Calculated properties

- RuGeO4 (space group Cmmm): r2SCAN volume of the conventional unit cell (Z = 2) 120.3 Å³